DFT results

monoclinic Rb₂IrCl₄F₂ (space group C2/m, no. 12); r²SCAN+rVV10; avg. Bader charge (Rb): 0.88 e; avg. Bader charge (Ir): 1.57 e; avg. Bader charge (Cl): -0.51 e; avg. Bader charge (F): -0.64 e
monoclinic SrAu₃In₆ (space group P2₁/m, no. 11); r²SCAN; avg. Bader charge (Sr): 1.37 e; avg. Bader charge (Au): -1.15 e; avg. Bader charge (In): 0.35 e
tetragonal NbRh₅Zn₂ (space group I4/mmm, no. 139); r²SCAN; plasma energy: 3.94 eV; root mean square (RMS) electron velocity on the Fermi surface: 3.89 ×10⁵ m/s; ρ·λ: 13.6 ×10⁻¹⁶ Ω m²; smallest intraband plasma frequency: 3.65 eV; maximum plasma energy ħω_p: 4.08 eV; best-axis ρλ: 13.3 ×10⁻¹⁶ Ω m²
cubic Hf₄Rh₁₂P (space group Im3̄m, no. 229); r²SCAN; D(E_F): 0.74 per eV per atom